Simulation summary

| Compound | Space group | Theory | Result |
|---|---|---|---|
| tetragonal HfNbSn | I4mm | DFT-r2SCAN | colour CIELAB (L*) 77; colour CIELAB (a*) 2; colour CIELAB (b*) 0.00; colour CIELAB (C*) 2 |
| rhombohedral Pd2RhSc4Zn | R-3m | DFT-r2SCAN | colour CIELAB (L*) 71; colour CIELAB (a*) 2; colour CIELAB (b*) 15; colour CIELAB (C*) 15 |
| orthorhombic Au5Ca6In | Cmmm | DFT-r2SCAN | colour CIELAB (L*) 79; colour CIELAB (a*) 10; colour CIELAB (b*) 21; colour CIELAB (C*) 23 |
| Y3Pd7Ga4 | C2/m | DFT-r2SCAN | colour CIELAB (L*) 79; colour CIELAB (a*) 1; colour CIELAB (b*) 4; colour CIELAB (C*) 4 |
| tetragonal Al2CuPtY | I4mm | DFT-r2SCAN | colour CIELAB (L*) 82; colour CIELAB (a*) 2; colour CIELAB (b*) 11; colour CIELAB (C*) 11 |
| Pd4Te | Fdd2 | DFT-r2SCAN | colour CIELAB (L*) 80; colour CIELAB (a*) -2; colour CIELAB (b*) 6; colour CIELAB (C*) 6 |
| cubic GaN2PdTi6 | Fm-3m | DFT-r2SCAN | colour CIELAB (L*) 81; colour CIELAB (a*) -8; colour CIELAB (b*) 11; colour CIELAB (C*) 14 |
| rhombohedral CuGa3Rh4 | R-3m | DFT-r2SCAN | colour CIELAB (L*) 76; colour CIELAB (a*) 0.00; colour CIELAB (b*) -2; colour CIELAB (C*) 2 |
| monoclinic Ag4Cu2La3 | C2/m | DFT-r2SCAN | colour CIELAB (L*) 81; colour CIELAB (a*) 3; colour CIELAB (b*) 12; colour CIELAB (C*) 12 |
| tetragonal In2PdSn2 | I4_1/amd | DFT-r2SCAN | colour CIELAB (L*) 90; colour CIELAB (a*) -1; colour CIELAB (b*) 1; colour CIELAB (C*) 1 |
| tetragonal BiPd12Y3 | P4/mmm | DFT-r2SCAN | colour CIELAB (L*) 77; colour CIELAB (a*) -1; colour CIELAB (b*) -3; colour CIELAB (C*) 3 |
| BaRh2Ga | R-3m | DFT-r2SCAN | colour CIELAB (L*) 73; colour CIELAB (a*) -2; colour CIELAB (b*) 1; colour CIELAB (C*) 2 |
| RhAg2Au8 | C2/m | DFT-r2SCAN | colour CIELAB (L*) 85; colour CIELAB (a*) 2; colour CIELAB (b*) 10; colour CIELAB (C*) 10 |
| Mg6IrAg5 | Immm | DFT-r2SCAN | colour CIELAB (L*) 86; colour CIELAB (a*) 2; colour CIELAB (b*) -4; colour CIELAB (C*) 4 |
| Y6InAs2Te3 | C2/m | r²SCAN+rVV10 | colour CIELAB (L*) 60; colour CIELAB (a*) 2; colour CIELAB (b*) -4; colour CIELAB (C*) 4 |
| orthorhombic CoHf2Sc | Pnma | DFT-r2SCAN | colour CIELAB (L*) 79; colour CIELAB (a*) -1; colour CIELAB (b*) 2; colour CIELAB (C*) 3 |
| triclinic Ag3Ga4 | P-1 | DFT-r2SCAN | colour CIELAB (L*) 90; colour CIELAB (a*) 1; colour CIELAB (b*) 0.00; colour CIELAB (C*) 1 |
| tetragonal CuLaOP | P4/nmm | DFT-r2SCAN | colour CIELAB (L*) 59; colour CIELAB (a*) -4; colour CIELAB (b*) 3; colour CIELAB (C*) 5 |
| rhombohedral Ta6W | R-3 | DFT-r2SCAN | colour CIELAB (L*) 72; colour CIELAB (a*) 2; colour CIELAB (b*) -2; colour CIELAB (C*) 3 |
| ThMn2Si2 | I4/mmm | DFT-r2SCAN | colour CIELAB (L*) 77; colour CIELAB (a*) 3; colour CIELAB (b*) 3; colour CIELAB (C*) 5 |
| tetragonal Hf2Pt2Sc | P4/mbm | DFT-r2SCAN | colour CIELAB (L*) 79; colour CIELAB (a*) -2; colour CIELAB (b*) 8; colour CIELAB (C*) 8 |
| tetragonal La2Pd4Sn3Zn | P-4m2 | DFT-r2SCAN | colour CIELAB (L*) 77; colour CIELAB (a*) -5; colour CIELAB (b*) 17; colour CIELAB (C*) 18 |
| CaIrPdSn2 | P4/nmm | DFT-r2SCAN | colour CIELAB (L*) 80; colour CIELAB (a*) 2; colour CIELAB (b*) 14; colour CIELAB (C*) 14 |
| LuPtIn | P-62m | DFT-r2SCAN | colour CIELAB (L*) 75; colour CIELAB (a*) 0.00; colour CIELAB (b*) -1; colour CIELAB (C*) 1 |
| hexagonal InPdTh | P-62m | DFT-r2SCAN | colour CIELAB (L*) 80; colour CIELAB (a*) 0.00; colour CIELAB (b*) 5; colour CIELAB (C*) 5 |
| orthorhombic Au2SrZn5 | Immm | DFT-r2SCAN | colour CIELAB (L*) 89; colour CIELAB (a*) 0.00; colour CIELAB (b*) 0.00; colour CIELAB (C*) 1 |
| monoclinic SbSe4Te | P2/m | r²SCAN+rVV10 | colour CIELAB (L*) 76; colour CIELAB (a*) -3; colour CIELAB (b*) -1; colour CIELAB (C*) 3 |
| tetragonal Pt2RhZn4 | I4/mmm | DFT-r2SCAN | colour CIELAB (L*) 81; colour CIELAB (a*) 1; colour CIELAB (b*) 2; colour CIELAB (C*) 2 |
| ZrTa2NbB4 | Pmm2 | DFT-r2SCAN | colour CIELAB (L*) 75; colour CIELAB (a*) 2; colour CIELAB (b*) 3; colour CIELAB (C*) 4 |
| trigonal GeSb6Ti10 | P-31m | DFT-r2SCAN | colour CIELAB (L*) 75; colour CIELAB (a*) 0.00; colour CIELAB (b*) 8; colour CIELAB (C*) 8 |
| tetragonal Al4Co3Ru | P4/mmm | DFT-r2SCAN | colour CIELAB (L*) 76; colour CIELAB (a*) -1 |
| Pd12Ga3Sn | P4/mmm | DFT-r2SCAN | colour CIELAB (L*) 85; colour CIELAB (a*) 0.00; colour CIELAB (b*) 2; colour CIELAB (C*) 2 |